{"formula": "triclinic sodium iron oxide Na₂FeO₃", "sg": "#1", "xc": "r2SCAN+U", "unit cell volume [Å³]": 198.5, "number of atoms in the cell": 18}
{"formula": "ZrTiAl", "sg": "Cmcm", "xc": "r²SCAN", "unit cell volume (Z = 4) [Å³]": 224.4}
{"formula": "Pb2BiNbO6", "sg": "P4/mmm", "xc": "r²SCAN", "unit cell volume [Å³]": 152.2, "number of formula units Z": 1, "volume per atom [Å³]": 15.22}
{"formula": "trigonal thallium cobalt scandium selenide TlCo₂ScSe₄", "sg": "#164", "xc": "r²SCAN", "unit cell volume (Z = 1) [Å³]": 191.2}
{"formula": "tetragonal GeS₄Zn₂", "sg": "#82", "xc": "HSEsol", "unit cell volume [Å³]": 282.1, "number of formula units Z": 2}
{"formula": "orthorhombic cesium bismuth selenide CsBi₃Se₅", "sg": "#62", "xc": "rev-vdW-DF2", "unit cell volume (Z = 4) [Å³]": 1174}
{"formula": "orthorhombic yttrium scandium gallium nitride YScGaN₃", "sg": "#44", "xc": "DFT-LDA", "unit cell volume (Z = 2) [Å³]": 138.2}
{"formula": "PtPd6Ag", "sg": "Fm-3m", "xc": "WC", "unit cell volume (Z = 4) [Å³]": 477.8}
{"formula": "HfN", "sg": "F-43m", "xc": "MACE-MPA-0 (machine-learned potential)", "unit cell volume [Å³]": 114.3, "number of formula units Z": 4, "volume per atom [Å³]": 14.28}
{"formula": "orthorhombic zirconium manganese iron phosphide ZrMnFeP₂", "sg": "#22", "xc": "r2SCAN+rVV10", "unit cell volume [Å³]": 255.7, "number of atoms in the cell": 20, "volume per atom [Å³]": 12.79}
{"formula": "tetragonal zirconium cobalt arsenide ZrCoAs", "sg": "#129", "xc": "RPBE", "unit cell volume [Å³]": 110.6, "number of formula units Z": 2}
{"formula": "tetragonal lanthanum indium oxide LaInO", "sg": "#129", "xc": "HSE", "unit cell volume (Z = 2) [Å³]": 148.7}
{"formula": "hexagonal-diamond Ge", "sg": "P63/mmc", "xc": "GGA-PBEsol", "unit cell volume [Å³]": 91.81, "number of atoms in the cell": 4}
{"formula": "monoclinic intermetallic Pd₆Pt", "sg": "#12", "xc": "r2SCAN+rVV10", "unit cell volume [Å³]": 206.5, "number of formula units Z": 2}
{"formula": "tetragonal barium titanium tin oxide Ba₂TiSnO₆", "sg": "#123", "xc": "r²SCAN", "unit cell volume (10 atoms) [Å³]": 134.6}
{"formula": "Hf3WO8", "sg": "P-4m2", "xc": "GGA-PBEsol", "unit cell volume (12 atoms) [Å³]": 125.7}
{"formula": "K2SrNi4Ge4", "sg": "I4/mmm", "xc": "r²SCAN", "unit cell volume (22 atoms) [Å³]": 528.7}
{"formula": "Ba2Ga6O11", "sg": "Pnnm", "xc": "HSE", "unit cell volume [Å³]": 1034, "number of atoms in the cell": 76}
{"formula": "GeSc2HfO6", "sg": "P-6m2", "xc": "r²SCAN", "unit cell volume [Å³]": 125.8, "number of formula units Z": 1}
{"formula": "trigonal lithium yttrium tungsten oxide Li₂Y₄W₇O₂₂", "sg": "#143", "xc": "r²SCAN", "unit cell volume (Z = 1) [Å³]": 428.1}
{"formula": "tetragonal hafnium molybdenum nitride HfMoN", "sg": "#129", "xc": "r²SCAN", "unit cell volume (6 atoms) [Å³]": 78.84}
{"formula": "monoclinic Bi₃ClO₄", "sg": "#13", "xc": "r2SCAN+rVV10", "unit cell volume (Z = 2) [Å³]": 296.3}
{"formula": "trigonal cesium lead bismuth sulfide CsPbBiS₃", "sg": "#156", "xc": "r2SCAN+rVV10", "unit cell volume [Å³]": 174.4, "number of atoms in the cell": 6}
{"formula": "Cs2La2SnPbF12", "sg": "P3", "xc": "r²SCAN", "unit cell volume (Z = 1) [Å³]": 314.1}